Simulation summary

Task: estimate the SevenNet-l3i5 (machine-learned potential) result for SrPb<sub>2</sub>SnTe<sub>4</sub> (strontium lead tin telluride) (P2/m, #10).
Answer: isotropic shear modulus μ (Hill approximation) 18.56 GPa, E<sub>VRH</sub> 47.07 GPa, Hill-averaged Poisson ratio 0.268, longitudinal wave velocity of the polycrystalline aggregate 2.986 km s⁻¹, aggregate shear-wave velocity V<sub>S</sub> 1.681 km s⁻¹ and Debye characteristic temperature from elastic data 169.0 K

Task: estimate the MACE-MPA-0 (machine-learned potential) result for CaGeC<sub>2</sub>O<sub>6</sub> (R-3, #148).
Answer: isotropic shear modulus μ (Hill approximation) 27.05 GPa, E<sub>VRH</sub> 72.22 GPa, elastic stiffness coefficient c<sub>11</sub> 138.9 GPa, elastic stiffness coefficient c<sub>12</sub> 65.93 GPa, elastic stiffness coefficient c<sub>13</sub> 51.27 GPa and elastic stiffness coefficient c<sub>33</sub> 78.26 GPa

Q: What does MACE-MPA-0 (machine-learned potential) give for Sc<sub>3</sub>In<sub>3</sub>AlN<sub>7</sub> (scandium indium aluminum nitride) (R3m, #160)?
A: The isotropic shear modulus μ (Hill approximation) is 113.3 GPa, the E<sub>VRH</sub> is 282.3 GPa, the elastic stiffness coefficient c<sub>11</sub> is 353.4 GPa, the elastic stiffness coefficient c<sub>12</sub> is 121.3 GPa, the elastic stiffness coefficient c<sub>13</sub> is 87.97 GPa and the elastic stiffness coefficient c<sub>33</sub> is 363.9 GPa.

Task: estimate the DFT-LDA result for ZrGeO<sub>4</sub> (Cmmm, #65).
Answer: isotropic shear modulus μ (Hill approximation) 114.5 GPa, E<sub>VRH</sub> 296.1 GPa, Hill-averaged Poisson ratio 0.294, longitudinal wave velocity of the polycrystalline aggregate 8.198 km s⁻¹ and aggregate shear-wave velocity V<sub>S</sub> 4.430 km s⁻¹